DFT results

PBE predicts that TlLu2SCl5 (P-1) has a unit cell volume of 598.3 Å³ and a number of atoms in the cell of 18. r2SCAN+U predicts that ZnMnSnO$_4$ (P4$_1$22, tetragonal) has a unit-cell volume (Z = 4) of 336.8 Å³. LDA gives Rb$_2$ZrClI$_3$Br$_2$ (Cm, monoclinic) a cell volume V of 612.1 Å³ and a number of formula units Z of 2. PET-OMat-S (machine-learned potential) predicts that TaNbNi (Fmmm) has a volume of the conventional unit cell of 377.0 Å³ and a number of atoms in the cell of 24. r2SCAN+U predicts that ferrous metasilicate orthopyroxene has a volume of the conventional unit cell of 883.2 Å³ and a number of atoms in the cell of 80. PET-OMAD-S (machine-learned potential) predicts that InAu$_2$Sb (R-3m, rhombohedral) has a volume of the unit cell (hexagonal axes) of 265.0 Å³, a number of atoms in the cell of 12 and a volume per atom of 22.08 Å³. WC predicts that Ca2TeCl2 (P-3m1) has a volume of the conventional unit cell (Z = 1) of 135.9 Å³ and a volume per atom of 27.19 Å³. r2SCAN+rVV10 gives Ga$_2$SeTe$_2$ (R-3m, rhombohedral) (remark: doubtful: it relaxed to a cell whose proportions differ from the given one's by over 8%) a volume of the unit cell (hexagonal axes) of 382.7 Å³ and a number of formula units Z of 3.